Calculated properties

YAg6Zn6 (space group Immm)
functional: r²SCAN
cell volume (26 atoms): 430.6 Å³

Zr4Pb3C2 (space group P63/mmc)
functional: r²SCAN
cell volume: 376.7 Å³
number of atoms in the cell: 18